Sc2STe2 in Cm by rev-vdW-DF2 → volume of the unit cell 524.9 Å³, number of formula units Z 4, volume per atom 26.24 Å³
Ag2CO3 in P-1 by PBE → conventional cell volume (12 atoms) 176.6 Å³, volume per atom 14.72 Å³
Zr2ZnN in C2/m by HSE06 → unit cell volume 129.1 Å³, number of formula units Z 2
TaIr2 in Cmcm by r²SCAN+SOC → unit cell volume 184.0 Å³, number of atoms in the cell 12, volume per atom 15.33 Å³
cubic perovskite SrSnO3 by r2SCAN → unit-cell volume (Z = 1) 67.00 Å³, volume per atom 13.40 Å³
NaAuS2 in C2/m by HSE06 → unit cell volume (Z = 2) 185.7 Å³
RhNiAl2 in P4/mmm by PBE → unit cell volume 51.43 Å³, number of formula units Z 1, volume per atom 12.86 Å³
InAl2N3 in Cmc21 by r2SCAN → volume of the conventional unit cell 284.4 Å³, number of formula units Z 4
Hf6Al3Ge7Te2 in I-4m2 by r²SCAN+rVV10 → cell volume 673.9 Å³, number of formula units Z 2
CoPd3Te8 in C2/m by r²SCAN+rVV10 → unit cell volume 576.5 Å³, number of atoms in the cell 24, volume per atom 24.02 Å³
SrAlGeH in P3m1 by r²SCAN+rVV10 → unit cell volume (4 atoms) 76.72 Å³
In3Ga5P8 in R3m by PBEsol → unit cell volume (hexagonal axes) 1058 Å³, number of formula units Z 3